DFT results

When S4Sb2Sr [Cmcm, #63] is calculated with r2SCAN+rVV10 shifted to the HSE06 gap, the n(0) is 3.71, the ε_inf is 13.8, the optical constant n at 589 nm is 4.34, the long-wavelength Δn is 0.547, the 589 nm birefringence is 0.209 and the threshold energy for direct absorption of 1 per micrometer is 0.96 eV. When RaSrBiAt [R3m] is calculated with r2SCAN shifted to the HSE06 gap + spin-orbit coupling, the n(0) is 2.77, the ε_inf is 7.68, the optical constant n at 589 nm is 2.92, the long-wavelength Δn is 0.048, the 589 nm birefringence is 0.416 and the threshold energy for direct absorption of 1 per micrometer is 0.92 eV. We ran r2SCAN+rVV10 shifted to the HSE06 gap on C28H10F10 [P-1, #2] and found that its n(0) is 1.86, its ε_inf is 3.46, its optical constant n at 589 nm is 1.98, its long-wavelength Δn is 0.794, its 589 nm birefringence is 1.009 and its threshold energy for direct absorption of 1 per micrometer is 3.23 eV. When F3NaO8Pr2S2 [C2/c, #15] is calculated with r2SCAN shifted to the HSE06 gap, the n(0) is 1.66, the ε_inf is 2.74, the optical constant n at 589 nm is 1.67, the long-wavelength Δn is 0.026, the 589 nm birefringence is 0.027 and the Vd is 76. When NaSr2InCl6 [R3] is calculated with r2SCAN+rVV10 shifted to the HSE06 gap, the n(0) is 1.73, the ε_inf is 2.99, the optical constant n at 589 nm is 1.77, the long-wavelength Δn is 0.015, the 589 nm birefringence is 0.013 and the Vd is 25. When CaGa2O6Te [C2/c, #15] is calculated with r2SCAN shifted to the HSE06 gap, the n(0) is 1.93, the ε_inf is 3.73, the optical constant n at 589 nm is 1.98, the long-wavelength Δn is 0.114, the 589 nm birefringence is 0.127 and the Vd is 27. When K3S8TeY3 [R-3m, #166] is calculated with r2SCAN+rVV10 shifted to the HSE06 gap, the n(0) is 2.43, the ε_inf is 5.91, the optical constant n at 589 nm is 2.71, the long-wavelength Δn is 0.253, the 589 nm birefringence is 0.430 and the threshold energy for direct absorption of 1 per micrometer is 2.64 eV. When Cd3Se4TeZn2 [Imm2, #44] is calculated with r2SCAN+rVV10 shifted to the HSE06 gap, the n(0) is 2.57, the ε_inf is 6.58, the optical constant n at 589 nm is 2.80, the long-wavelength Δn is 0.045, the 589 nm birefringence is 0.159 and the threshold energy for direct absorption of 1 per micrometer is 1.73 eV. We ran r2SCAN+rVV10 shifted to the HSE06 gap on SrLaPSe [R3m] and found that its n(0) is 2.71, its ε_inf is 7.33, its optical constant n at 589 nm is 3.37, its long-wavelength Δn is 0.101, its 589 nm birefringence is 0.014 and its threshold energy for direct absorption of 1 per micrometer is 1.86 eV. When low tridymite (O2Si) [Cc, #9] is calculated with r2SCAN shifted to the HSE06 gap, the n(0) is 1.46, the ε_inf is 2.12, the optical constant n at 589 nm is 1.46, the long-wavelength Δn is 0.003, the 589 nm birefringence is 0.003 and the Vd is 90. As measured, O2Si (amorphous) has an electronic permittivity of 2.13. As measured, O2Si (cristobalite) has a refractive index of 1.487 (at 589 nm). As measured, O2Si (quartz (amethyst), P3121) has a size of the birefringence of 0.009 (single crystal). When C12H12N2O5S [P-1] is calculated with r2SCAN+rVV10 shifted to the HSE06 gap, the n(0) is 1.92, the ε_inf is 3.67, the optical constant n at 589 nm is 2.09, the long-wavelength Δn is 0.739, the 589 nm birefringence is 1.014 and the threshold energy for direct absorption of 1 per micrometer is 2.55 eV. When Ba2Cr3O7Y [Pmmm, #47] is calculated with r2SCAN+U shifted to the HSE06 gap, the n(0) is 2.38, the ε_inf is 5.67, the optical constant n at 589 nm is 2.71, the long-wavelength Δn is 0.356, the 589 nm birefringence is 0.971 and the threshold energy for direct absorption of 1 per micrometer is 1.91 eV. When CdF9Hg2K3 [P-3m1, #164] is calculated with r2SCAN shifted to the HSE06 gap, the n(0) is 1.54, the ε_inf is 2.37, the optical constant n at 589 nm is 1.56, the long-wavelength Δn is 0.004, the 589 nm birefringence is 0.005 and the Vd is 37. We ran r2SCAN+rVV10 shifted to the HSE06 gap on C14H16Ag2F6N6O8S2 [C2/m, #12] and found that its n(0) is 1.68, its ε_inf is 2.83, its optical constant n at 589 nm is 1.73, its long-wavelength Δn is 0.150, its 589 nm birefringence is 0.171 and its Vd is 13. When BaSnSr [Pnma, #62] is calculated with r2SCAN shifted to the HSE06 gap, the n(0) is 4.05, the ε_inf is 16.4, the optical constant n at 589 nm is 3.28, the long-wavelength Δn is 0.157, the 589 nm birefringence is 0.248 and the threshold energy for direct absorption of 1 per micrometer is 0.58 eV. We ran r2SCAN+rVV10 shifted to the HSE06 gap on Rb4LaCe3Se8 [R-3m] and found that its n(0) is 2.06, its ε_inf is 4.25, its optical constant n at 589 nm is 2.13, its long-wavelength Δn is 0.096, its 589 nm birefringence is 0.114 and its Vd is 22.